Computed values

crystal	symmetry	theory	mean interband ε2 from 800 to 2500 nm
CaGe	Cmcm	r²SCAN	6.1
AuCuTa₂	Pmm2	r²SCAN	28
BaCdSb2	I4/mmm	r2SCAN+rVV10	5.4
NiPrGe₃	Cmmm	r²SCAN	27
Ga₂ZrMg	P4/mmm	r²SCAN	17
PdLa₂Ge₃	Pmm2	r²SCAN	29
Sr2Pt4AgZn3	P-4m2	r²SCAN	37
AlAu₄Ag₄	I4/mmm	r²SCAN	33
MoRu2Zn	P4/mmm	r²SCAN	33
La2Pd3Au	Fmmm	r²SCAN	23
InSc₄N₂S	P-6m2	r²SCAN	14
Al₄CoLa₂Ge₂	I4/mmm	r²SCAN	21
Ti6GaSb2	P-62m	r²SCAN	41
La₅BaS₈	I-4	r²SCAN	2.0
ScCuAg	P4/nmm	r²SCAN	20
Sn₃Ni₂Sc₂	Cmcm	r²SCAN	32
GaNi₂Y₄Ge₄	C2/m	r²SCAN	29
Cu₃Ca₂Ge	P6₃/mmc	r²SCAN	33
Ag₂Ir₄B₃	Amm2	r²SCAN	27
Ir₂NbHf	P4/mmm	r²SCAN	22
AuAg₂Ca₃	P4/mmm	r²SCAN	4.6
PtTa₂Te₆	C2/m	r2SCAN+rVV10	10
TiMnPd2	I4/mmm	r²SCAN	45
ordered Ta₀.₅Nb₀.₅Ge₂	C2/m	r²SCAN	24
Ga₃IrY₂	P6₃/mmc	r²SCAN	24
ScPd8In2	C2/m	r²SCAN	43
Rh₆CaSe₈	R-3	r²SCAN	23
Ni₅Sc₆Ge	Immm	r²SCAN	20
Bi₂In₂Ba₂Sb	C2/m	r2SCAN+rVV10	18
Al₂GaAgSr	Imm2	r²SCAN	19
Sc2Zr2BiSb	I4mm	r²SCAN	29